Computed values

1. SrFe4Ge6 in I-42m, tetragonal: r2SCAN E above hull 166 meV atom⁻¹, cohesive energy (E_coh) 4.00 eV atom⁻¹, total DOS at the Fermi energy 0.48 per eV per atom, unenhanced Sommerfeld coefficient γ 12.4 mJ/(mol K²), D_calc 6.91 g/cm^3
2. AsTe in P-3m1, trigonal: r2SCAN+rVV10 E above hull 37 meV atom⁻¹, cohesive energy (E_coh) 2.75 eV atom⁻¹, total DOS at the Fermi energy 0.04 per eV per atom, unenhanced Sommerfeld coefficient γ 0.20 mJ/(mol K²), D_calc 6.29 g/cm^3, energy of formation including the spin-orbit interaction 0.034 eV atom⁻¹
3. VMn2Ru in F-43m: r2SCAN E above hull 58 meV atom⁻¹, cohesive energy (E_coh) 4.53 eV atom⁻¹, total DOS at the Fermi energy 0.87 per eV per atom, unenhanced Sommerfeld coefficient γ 8.20 mJ/(mol K²), D_calc 7.96 g/cm^3
4. Ti6FeRh in I4/mmm, tetragonal: r2SCAN E above hull 68 meV atom⁻¹, cohesive energy (E_coh) 5.02 eV atom⁻¹, total DOS at the Fermi energy 1.17 per eV per atom, unenhanced Sommerfeld coefficient γ 22.08 mJ/(mol K²), D_calc 5.94 g/cm^3
5. Ce4AmO10 in I4/mmm, tetragonal: r2SCAN E above hull 8 meV atom⁻¹, cohesive energy (E_coh) 6.69 eV atom⁻¹, total DOS at the Fermi energy 0.10 per eV per atom, unenhanced Sommerfeld coefficient γ 3.5 mJ/(mol K²), D_calc 8.01 g/cm^3, energy of formation including the spin-orbit interaction -3.616 eV atom⁻¹
6. CoNiZn4 in Cmmm, orthorhombic: r2SCAN E above hull 101 meV atom⁻¹, cohesive energy (E_coh) 2.60 eV atom⁻¹, total DOS at the Fermi energy 0.42 per eV per atom, unenhanced Sommerfeld coefficient γ 6.00 mJ/(mol K²), D_calc 7.20 g/cm^3
7. PdAuZn5 in P4/mmm, tetragonal: r2SCAN E above hull 70 meV atom⁻¹, cohesive energy (E_coh) 2.36 eV atom⁻¹, total DOS at the Fermi energy 0.29 per eV per atom, unenhanced Sommerfeld coefficient γ 4.76 mJ/(mol K²), D_calc 9.46 g/cm^3, energy of formation including the spin-orbit interaction -0.232 eV atom⁻¹
8. TlAcMn2O6 in Imm2, orthorhombic: r2SCAN+U E above hull 55 meV atom⁻¹, total DOS at the Fermi energy 0.18 per eV per atom, unenhanced Sommerfeld coefficient γ 4.3 mJ/(mol K²), D_calc 8.82 g/cm^3, energy of formation including the spin-orbit interaction -2.177 eV atom⁻¹
9. ErOsB2 in Pnma: r2SCAN (remark: 4f levels left out) E above hull 0.0 meV atom⁻¹, total DOS at the Fermi energy 0.35 per eV per atom, unenhanced Sommerfeld coefficient γ 3.32 mJ/(mol K²), D_calc 12.94 g/cm^3, energy of formation including the spin-orbit interaction -0.683 eV atom⁻¹
10. CuAu4Zn4 in I4/mmm, tetragonal: r2SCAN E above hull 39 meV atom⁻¹, cohesive energy (E_coh) 2.78 eV atom⁻¹, total DOS at the Fermi energy 0.27 per eV per atom, unenhanced Sommerfeld coefficient γ 5.67 mJ/(mol K²), D_calc 13.47 g/cm^3, energy of formation including the spin-orbit interaction -0.177 eV atom⁻¹
11. SrPd4Ag2 in I4/mmm: r2SCAN E above hull 66 meV atom⁻¹, cohesive energy (E_coh) 3.69 eV atom⁻¹, total DOS at the Fermi energy 0.30 per eV per atom, unenhanced Sommerfeld coefficient γ 5.04 mJ/(mol K²), D_calc 9.43 g/cm^3
12. Al11S16 in P-4m2, tetragonal: r2SCAN E above hull 30 meV atom⁻¹, cohesive energy (E_coh) 4.41 eV atom⁻¹, total DOS at the Fermi energy 0.11 per eV per atom, unenhanced Sommerfeld coefficient γ 7.0 mJ/(mol K²), D_calc 2.72 g/cm^3
13. Sc2Rh4Pd2B in I4/mmm, tetragonal: r2SCAN E above hull 23 meV atom⁻¹, cohesive energy (E_coh) 5.71 eV atom⁻¹, total DOS at the Fermi energy 0.72 per eV per atom, unenhanced Sommerfeld coefficient γ 15.21 mJ/(mol K²), D_calc 9.34 g/cm^3
14. Au3Sn2Sb2 in C2/m: r2SCAN+rVV10 E above hull 59 meV atom⁻¹, cohesive energy (E_coh) 3.47 eV atom⁻¹, total DOS at the Fermi energy 0.38 per eV per atom, unenhanced Sommerfeld coefficient γ 6.23 mJ/(mol K²), D_calc 10.38 g/cm^3, energy of formation including the spin-orbit interaction -0.047 eV atom⁻¹
15. TiNi2Cu in Pmmn, orthorhombic: r2SCAN E above hull 23 meV atom⁻¹, cohesive energy (E_coh) 4.80 eV atom⁻¹, total DOS at the Fermi energy 0.51 per eV per atom, unenhanced Sommerfeld coefficient γ 4.84 mJ/(mol K²), D_calc 8.05 g/cm^3
16. HfFeGe2 in P4/nmm, tetragonal: r2SCAN E above hull 4 meV atom⁻¹, cohesive energy (E_coh) 5.11 eV atom⁻¹, total DOS at the Fermi energy 0.38 per eV per atom, unenhanced Sommerfeld coefficient γ 3.60 mJ/(mol K²), D_calc 9.69 g/cm^3, energy of formation including the spin-orbit interaction -0.413 eV atom⁻¹
17. Ti2FeRh9 in P4/mmm: r2SCAN E above hull 7 meV atom⁻¹, cohesive energy (E_coh) 5.74 eV atom⁻¹, total DOS at the Fermi energy 0.74 per eV per atom, unenhanced Sommerfeld coefficient γ 20.9 mJ/(mol K²), D_calc 10.82 g/cm^3
18. Sc5ZrNi4 in P4/mmm, tetragonal: r2SCAN E above hull 38 meV atom⁻¹, cohesive energy (E_coh) 4.80 eV atom⁻¹, total DOS at the Fermi energy 0.73 per eV per atom, unenhanced Sommerfeld coefficient γ 17.3 mJ/(mol K²), D_calc 5.32 g/cm^3
19. ZnZr2Se4 in Fd-3m, cubic: r2SCAN E above hull 70 meV atom⁻¹, cohesive energy (E_coh) 4.59 eV atom⁻¹, total DOS at the Fermi energy 0.61 per eV per atom, unenhanced Sommerfeld coefficient γ 10.08 mJ/(mol K²), D_calc 5.64 g/cm^3
20. La2Ni3Si2 in P2_1/c, monoclinic: r2SCAN E above hull 0.0 meV atom⁻¹, cohesive energy (E_coh) 5.16 eV atom⁻¹, total DOS at the Fermi energy 0.55 per eV per atom, unenhanced Sommerfeld coefficient γ 9.10 mJ/(mol K²), D_calc 6.52 g/cm^3
21. Y5PSe4 in I4/mmm, tetragonal: r2SCAN E above hull 26 meV atom⁻¹, cohesive energy (E_coh) 5.43 eV atom⁻¹, total DOS at the Fermi energy 0.41 per eV per atom, unenhanced Sommerfeld coefficient γ 9.7 mJ/(mol K²), D_calc 5.54 g/cm^3
22. Cr4As3 in Cm, monoclinic: r2SCAN E above hull 40 meV atom⁻¹, cohesive energy (E_coh) 3.53 eV atom⁻¹, total DOS at the Fermi energy 0.36 per eV per atom, unenhanced Sommerfeld coefficient γ 6.02 mJ/(mol K²), D_calc 6.31 g/cm^3
23. Ta4SnC2P in P-6m2: r2SCAN E above hull 86 meV atom⁻¹, cohesive energy (E_coh) 7.33 eV atom⁻¹, total DOS at the Fermi energy 0.38 per eV per atom, unenhanced Sommerfeld coefficient γ 7.12 mJ/(mol K²), D_calc 12.77 g/cm^3, energy of formation including the spin-orbit interaction -0.613 eV atom⁻¹
24. Ag2HgSnSe2S2 in Fmm2, orthorhombic: r2SCAN+rVV10 E above hull 33 meV atom⁻¹, cohesive energy (E_coh) 3.04 eV atom⁻¹, total DOS at the Fermi energy 0.003 per eV per atom, unenhanced Sommerfeld coefficient γ 0.048 mJ/(mol K²), D_calc 6.06 g/cm^3, energy of formation including the spin-orbit interaction -0.272 eV atom⁻¹